CrMn2Rh (space group P4/mmm) was studied in r²SCAN with spin–orbit coupling, where its spin magnetization equals 0.97 T. Cr₃SeI₆Br (space group P3m1) was studied in r²SCAN with spin–orbit coupling, where its spin magnetization equals 0.31 T. Within r²SCAN with spin–orbit coupling, intermetallic Sc₆Co₅Cu (space group Immm) is found to have a spin magnetization of 0.13 T. intermetallic NiPd₂Pt₅ (space group I4/mmm) was studied in r²SCAN with spin–orbit coupling, where its spin magnetization equals 0.24 T. Within r²SCAN with spin–orbit coupling, Cs3CrF7 (space group Pbam) is found to have a spin magnetization of 0.11 T. intermetallic Ni₃Cu (space group Cmmm) was studied in r²SCAN with spin–orbit coupling, where its spin magnetization equals 0.51 T. Within r²SCAN with spin–orbit coupling, intermetallic NiIr₄ (space group I4/m) is found to have a spin magnetization of 0.21 T. Within r²SCAN with spin–orbit coupling, Co₂LaGeP (space group I4mm) is found to have a spin magnetization of 0.25 T.